Computed values

rVV10 run on monoclinic GaYI₄ (C2/m, no. 12), 2D form, 3 ML finished: cleavage energy = 0.25 J/m²
rVV10 run on monoclinic AlCoCl₆ (C2, no. 5), 2D form, 2 ML finished: cleavage energy = 0.28 J/m²
r²SCAN+rVV10 run on Hf2ZrSn2S10 (Cm), sheet, 2 layers finished: cleavage energy = 0.29 J/m²
HSE06+D3 run on trigonal BiSF (P3m1, no. 156), 2D form, 1-layer-thick film finished: cleavage energy = 0.24 J/m²
r²SCAN+D3(BJ) run on rhombohedral NbZr₃Te₈ (R-3m, no. 166), 2D form, 1-layer-thick film finished: cleavage energy = 0.34 J/m²
r²SCAN+D3(BJ) run on monoclinic antimony trisulfide (P2₁/c, no. 14), 2D form, 4 ML finished: cleavage energy = 0.40 J/m²
r²SCAN+D3(BJ) run on monoclinic V₂PtS₆ (C2/m, no. 12), 2D form, 2 ML finished: cleavage energy = 0.52 J/m²
r²SCAN+D3(BJ) run on monoclinic WTa₄Se₁₀ (Cm, no. 8), 2D form, 2 ML finished: cleavage energy = 0.48 J/m²
r²SCAN+D3(BJ) run on orthorhombic thallium oxychloride (Pmmn, no. 59), 2D form, 2 ML finished: cleavage energy = 0.22 J/m²
HSE06+D3 run on rhombohedral magnesium telluride (R-3m, no. 166), 2D form, 1-layer-thick film finished: cleavage energy = 0.16 J/m²
r²SCAN+D3(BJ) run on monoclinic ReMo₄S₉Te (Cm, no. 8), 2D form, 2 ML finished: cleavage energy = 0.45 J/m²
rVV10 run on orthorhombic YTeBr (Pmmn, no. 59), 2D form, 2 ML finished: cleavage energy = 0.27 J/m²
rVV10 run on InAlSe3 (R3m), sheet, 2 layers finished: cleavage energy = 0.43 J/m²
HSE06+D3 run on rhombohedral HfSeH₂ (R-3m, no. 166), 2D form, 3 ML finished: cleavage energy = 0.31 J/m²
PET-MAD-S 1.6+D3(BJ) (machine-learned potential) run on rhombohedral Sn₂HfS₃Se₃ (R3, no. 146), 2D form, 1-layer-thick film finished: cleavage energy = 0.31 J/m²
r²SCAN+D3(BJ) run on hexagonal tantalum ditelluride (P-6m2, no. 187), 2D form, 2 ML finished: cleavage energy = 0.46 J/m²
LDA run on LiZnCl3 (Cmc21), sheet, 3 layers finished: cleavage energy = 0.19 J/m²
r²SCAN+D3(BJ) run on monoclinic AsSeCl (C2/m, no. 12), 2D form, 3 ML finished: cleavage energy = 0.28 J/m²
r²SCAN+rVV10 run on rhombohedral NiMnSTe (R3m, no. 160), 2D form, 3 ML (remark: doubtful) finished: cleavage energy = 0.41 J/m²
r²SCAN+D3(BJ) run on rhombohedral Bi₂MgTe₄ (R-3m, no. 166), 2D form, 2 ML finished: cleavage energy = 0.31 J/m²
r²SCAN+D3(BJ) run on NbSn2S4Se2 (C2/m), sheet, 2 layers finished: cleavage energy = 0.32 J/m²
r²SCAN+D3(BJ) run on monoclinic TiGeTe₆ (C2/m, no. 12), 2D form, 1-layer-thick film finished: cleavage energy = 0.36 J/m²
rVV10 run on monoclinic Mo₂S₃Te (C2/m, no. 12), 2D form, 2 ML finished: cleavage energy = 0.47 J/m²
r²SCAN+D3(BJ)+SOC run on trigonal magnesium iodide (P3m1, no. 156), 2D form, 1-layer-thick film finished: cleavage energy = 0.19 J/m²
LDA run on β-indium monoselenide, 2D form, 1-layer-thick film finished: cleavage energy = 0.16 J/m²
rVV10 run on PtSSe (Cm), sheet, 1 layer finished: cleavage energy = 0.47 J/m²
rVV10 run on NbW4S8Se2 (Cm), sheet, 1 layer finished: cleavage energy = 0.48 J/m²
r²SCAN+D3(BJ) run on Hf2TaS5Te (Cm), sheet, 1 layer finished: cleavage energy = 0.35 J/m²
r²SCAN+D3(BJ) run on Te2As2Se (R-3m), sheet, 1 layer finished: cleavage energy = 0.36 J/m²
r²SCAN+D3(BJ) run on tetragonal UNI (P4/nmm, no. 129), 2D form, 1-layer-thick film finished: cleavage energy = 0.31 J/m²
HSE06+D3 run on hexagonal LaFI₂ (P6₃/mmc, no. 194), 2D form, 1-layer-thick film finished: cleavage energy = 0.14 J/m²
r²SCAN+rVV10 run on monoclinic MnCrSe₄ (P2/m, no. 10), 2D form, 2 ML finished: cleavage energy = 0.47 J/m²